According to r2SCAN meta-GGA, ZrNiZnIn [F-43m, #216] has an ε″ (interband, 3 eV) of 20 and an ε″ (interband, 5 eV) of 9.6.
At the r2SCAN meta-GGA level, Y2PdPt [P21/m, #11] shows an ε″ (interband, 3 eV) of 10 and an ε″ (interband, 5 eV) of 7.5.
At the r2SCAN meta-GGA level, LuTl3 [Pm-3m, #221] shows an ε″ (interband, 0.5 eV) of 147, an ε″ (interband, 0.75 eV) of 59, an ε″ (interband, 1 eV) of 43, an ε″ (interband, 1.25 eV) of 34, an ε″ (interband, 1.5 eV) of 24 and an ε″ (interband, 2 eV) of 14.
According to r2SCAN meta-GGA, Cu5Al [P-62m] has an ε″ (interband, 3 eV) of 6.6 and an ε″ (interband, 5 eV) of 6.5.